DFT results

We ran r2SCAN on HfCoNiZn in F-43m, cubic and found that its net magnetization is 0.00 μB/atom.